Calculated properties

tetragonal Tm2Ni2Sn (P4/mbm) by DFT (r2SCAN) → elastic constant (C11) 154 GPa, elastic constant (C12) 67.9 GPa, elastic constant (C13) 82.0 GPa, elastic constant (C33) 125 GPa, elastic constant (C44) 50.6 GPa, elastic constant (C66) 43.7 GPa
tetragonal ordered CaIn2.5Ga0.5 (I4/mmm) by DFT (r2SCAN) (remark: metallic, and in good metals electrons carry most of the heat) → bulk over shear modulus 1.62, longitudinal sound speed 3.59 km/s, transverse sound speed 2.09 km/s, mean sound speed 2.32 km/s, Debye temperature 237 K, minimum lattice thermal conductivity 0.51 W/(m K)
monoclinic Pd8InSi2 (C2/m) by DFT (r2SCAN) → nearest neighbours (Pd–Si) 2.37 Å, nearest neighbours (Pd–In) 2.66 Å
tetragonal Ni4RhGa5 (P4/mmm) by DFT (r2SCAN) → colour CIELAB (L*) 72, colour CIELAB (a*) 0.00, colour CIELAB (b*) 0.00, colour CIELAB (C*) 0.00
cubic Mn2TiAl (Fm-3m), (210) surface plane by DFT (r2SCAN) → work function 3.8 eV
triclinic FeSi4P4 (P1) by r²SCAN shifted to the HSE06 gap → refractive index at long wavelengths 3.61, electronic permittivity 13.0, refractive index at 589 nm 4.13, birefringence at long wavelengths 0.158, birefringence at 589 nm 0.240, onset of direct absorption at 1 per μm 2.35 eV
tetragonal Sr2TaVO6 (I4/m) by r²SCAN+U → calculated least direct gap 0.84 eV, calculated band gap with spin-orbit coupling 0.77 eV
rhombohedral Co2Ag2Cu (R3m) by EAM (force field) → lowest optical phonon at the zone centre (negative if imaginary) 53.09 cm⁻¹
orthorhombic Nb12MoIn3 (Pmmm) by DFT (r2SCAN) → states at the Fermi level 0.97 per eV per atom
WSe2 on MoSSe by r²SCAN+rVV10 with HSE06 band edges (remark: this method failed a lab check: barrier for holes) → hole barrier from the lower sheet into the upper -0.340 eV
monoclinic BaCuOsO6 (C2) by r²SCAN shifted to the HSE06 gap → refractive index at long wavelengths 2.78, electronic permittivity 7.75, refractive index at 589 nm 2.56, birefringence at long wavelengths 0.810, birefringence at 589 nm 1.052, onset of direct absorption at 1 per μm 1.38 eV
tetragonal MgZrPt2Sb2 (I-42d), CB electrons by r²SCAN + SOC (remark: The undoped crystal's own electrons and holes change the coefficient by 10 μV/K or more up to 10¹⁸ per cm³ at 600 K and up to 10¹⁹ at 900 K, and the second set's often at heavier doping and lower temperature too. Those values, of which some even have their sign reversed, hang on the gap, and on giving electrons and holes the same relaxation time. HSE06 gives these bands a gap of 0.46 eV) → highest power factor over relaxation time (with a coefficient of at least 100 microvolt per K, 300 K) 1.1 ×10¹⁰ W/(m K² s)